K3Rh3NpS8 (R-3m, #166) by r2SCAN meta-GGA -> E_form -1.13 eV per atom
SrLaCuS3 (Pnma, #62) by r2SCAN meta-GGA -> E_form -1.98 eV per atom
CoRh2Pt3 (P21/m, #11) by r2SCAN meta-GGA -> E_form -0.07 eV per atom
CaAgTeI (R-3m, #166) by PET-OMat-S+D3(BJ) (machine-learned potential) -> E_form -1.15 eV per atom
Cu2In2Se3S (C2, #5) by r2SCAN meta-GGA -> E_form -0.58 eV per atom
BaAuCdGe2 (I-4m2) by LAK -> E_form -0.41 eV per atom
ZrAu6Al (P4/mmm, #123) by WC (remark: doubtful: it includes the strain energy of another functional's geometry) -> E_form -0.26 eV per atom
K3(CO3)F (R-3c) by r2SCAN meta-GGA -> E_form -2.17 eV per atom
Pb4CdSe2Te3 (R3m) by PET-OMat-S (machine-learned potential) -> E_form -0.34 eV per atom
double perovskite Ba2ScNbO6 (Fm-3m, #225) by BEEF-vdW -> E_form -3.23 eV per atom
Zn3GeS4 (Pmm2, #25) by SevenNet-l3i5 (machine-learned potential) -> E_form -0.57 eV per atom
Ga3AlP2As2 (Fmm2, #42) by PET-OMat-S (machine-learned potential) -> E_form -0.41 eV per atom
Ti4Nb4Ta4CoCu3 (P-43m) by GGA-PBEsol -> E_form 0.08 eV per atom
NiRh2Sn4 (C2/m, #12) by r2SCAN meta-GGA -> E_form -0.29 eV per atom
Cd3S2Se (P63mc) by WC (remark: doubtful: it includes the strain energy of another functional's geometry) -> E_form -0.62 eV per atom
C5H5ClN2 (P21/c, #14) by r2SCAN+rVV10 -> E_form -0.09 eV per atom
Li16Hf8WMo7O48 (P1, #1) by r2SCAN+U -> E_form -2.71 eV per atom
Gd15TiO24 (C2, #5) by r2SCAN meta-GGA -> E_form -3.66 eV per atom
BeAt2O6 (P21, #4) by r2SCAN meta-GGA -> E_form -0.84 eV per atom
SrLa7 (Fm-3m) by r2SCAN meta-GGA -> E_form 0.08 eV per atom
Ga3AlO3 (P-3) by r2SCAN meta-GGA -> E_form -1.57 eV per atom
omeiite (OsAs2) (Pnnm, #58) by rev-vdW-DF2 -> E_form -0.19 eV per atom
TaWSi2C4 (P3m1, #156) by r2SCAN meta-GGA -> E_form 0.05 eV per atom
LaSeS (P21/c, #14) by r2SCAN+rVV10 -> E_form -2.13 eV per atom
TaMo4S6Se4 (P3m1) by vdW-DF-cx (remark: doubtful: it includes the strain energy of another functional's geometry) -> E_form -0.76 eV per atom
TiVB2 (Amm2, #38) by PET-OMat-S (machine-learned potential) -> E_form -0.84 eV per atom
Cd2ZnSe3 (Imm2, #44) by r2SCAN+rVV10 -> E_form -0.75 eV per atom
V3Te4 (C2/m, #12) by r2SCAN meta-GGA -> E_form -0.59 eV per atom
HgIn2ZrBr6 (R3, #146) by r2SCAN+rVV10 -> E_form -1.03 eV per atom
NiCo2F6 (P42/mnm) by r2SCAN+U -> E_form -2.35 eV per atom
ZnSbCl7 (C2/m, #12) by r2SCAN+rVV10 -> E_form -1.06 eV per atom
V3As2 (P4/m, #83) by DFT-LDA (remark: doubtful: it includes the strain energy of another functional's geometry) -> E_form -0.47 eV per atom